Simulation summary

When Ga3Co8Fe4Si (#166) is calculated with r²SCAN, the magnetic moment is 21.14 μB/formula unit.
When ZrTi3Co2 (Cmcm) is calculated with r²SCAN, the magnetic moment is 0.03 μB per formula unit.
We ran r²SCAN on Ga3Fe2 (#164) (remark: other calculations of this phase find no net moment) and found that its magnetic moment is 4.5 μB/formula unit.
When Pd3Ni (#123) is calculated with r²SCAN, the total spin moment per formula unit is 1.93 μB.
When Zr2AlN (P63/mmc) is calculated with r²SCAN, the total spin moment is 0.00 μB per formula unit.
When ZnMgGe (#129) is calculated with r²SCAN, the net magnetic moment is 0.00 μB/formula unit.
We ran LDA on GdKSSe (#160) (remark: other calculations of this phase find no net moment) and found that its total spin moment is 7.0 μB per formula unit.
When ZnBe2Te3 (Cmc21) is calculated with r2SCAN+rVV10, the total spin moment per formula unit is 0.00 μB.
When SnSeS2 (#11) is calculated with r2SCAN+rVV10, the net moment per formula unit is 0.00 μB.
We ran r²SCAN on Zr3Rh6Fe2Co (C2/m) (remark: not the ground state) and found that its magnetic moment is 10.04 μB/formula unit.
We ran PBE+U on GdLaCo4Ni6 (Pmmm) (remark: another spin order may be lower) and found that its magnetic moment is 0.62 μB per formula unit.
We ran r2SCAN+rVV10 on CrCsF3 (#9) and found that its total spin moment per formula unit is 0.00 μB.
When AlCo2Ge2 (#10) is calculated with r2SCAN+rVV10, the total magnetic moment per formula unit is 0.00 μB.
When TmBiO3 (R-3) is calculated with r²SCAN (remark: 4f moments left out), the magnetic moment is 0.00 μB per formula unit.
When FeLaCa2O6 (#225) is calculated with HSE06 (remark: not the ground state), the magnetic moment is 3.0 μB/formula unit.
When Mn6ZrO8 (R-3m) is calculated with PBE+U, the magnetic moment per formula unit is 0.00 μB.